{"compound": "bct Sn", "space_group": "#139", "method": "WC", "unit cell volume [Å³]": 52.54, "number of atoms in the cell": 2}
{"compound": "cubic AuInSb", "space_group": "#216", "method": "PET-OMat-S (machine-learned potential)", "unit cell volume (12 atoms) [Å³]": 312.6}
{"compound": "monoclinic RbOCN", "space_group": "#8", "method": "r2SCAN+rVV10", "unit cell volume (8 atoms) [Å³]": 142.8, "volume per atom [Å³]": 17.85}
{"compound": "Ag2Pd3Zn", "space_group": "P4/mmm", "method": "HSE12", "remark": "doubtful: it relaxed to a cell whose proportions differ from the given one's by over 8%", "unit cell volume (6 atoms) [Å³]": 93.45}
{"compound": "rhombohedral Y₂Mn₂Zn₁₅", "space_group": "#166", "method": "r2SCAN meta-GGA", "unit cell volume (hexagonal axes) [Å³]": 889.2, "number of formula units Z": 3, "volume per atom [Å³]": 15.60}
{"compound": "rhombohedral DyAlO₃", "space_group": "#167", "method": "DFT (PBE)", "unit cell volume (hexagonal axes) [Å³]": 312.4, "number of atoms in the cell": 30, "volume per atom [Å³]": 10.41}
{"compound": "orthorhombic Co₂Pt", "space_group": "#62", "method": "SevenNet-0 (machine-learned potential)", "unit cell volume (Z = 4) [Å³]": 152.2}
{"compound": "orthorhombic CsAuO", "space_group": "#63", "method": "PBE+U+D3", "unit cell volume [Å³]": 371.5, "number of formula units Z": 4}
{"compound": "cubic MgSe", "space_group": "#217", "method": "DFT (PBEsol)", "unit cell volume (Z = 8) [Å³]": 527.8, "volume per atom [Å³]": 32.99}
{"compound": "trigonal Hf₃Sn₂SSe₉", "space_group": "#156", "method": "r2SCAN+rVV10+SOC", "unit cell volume (Z = 1) [Å³]": 381.1}
{"compound": "trigonal Pt₂Al₃", "space_group": "#164", "method": "r2SCAN+rVV10", "unit cell volume (5 atoms) [Å³]": 79.18}
{"compound": "orthorhombic CuI", "space_group": "#62", "method": "vdW-DF3-opt2", "unit cell volume [Å³]": 207.8, "number of formula units Z": 4, "volume per atom [Å³]": 25.97}